Computed values

Calculations on trigonal Nb$_{6}$Mg$_{3}$O$_{11}$ [P$\bar{3}$m1, #164] with r²SCAN yield an effective hole mass m$_{h}$* along the direction of largest mass of 4.04 m0, a separation ΔE between the top valence band and the next lower band at the hole band edge of 0.00 eV, a minimum energy spacing between the highest and second-highest valence bands near the band edge of 0.00 eV and an abs(E$_{v}$↑ − E$_{v}$↓) of 0.00 eV.